Simulation summary

Q: What does r²SCAN+U give for hausmannite (manganese(II,III) oxide)?
A: The spin-spiral stabilization energy relative to the most stable collinear configuration is 0.0 meV per magnetic atom, the magnitude of the spin-spiral wave vector q is 0 ° per nm, the angular deviation δθ from collinearity for the nearest twisted spin pair in the magnetic spiral is 0.00 ° and the fraction of the spin-twist energy cost canceled by competing exchange interactions is 20 %.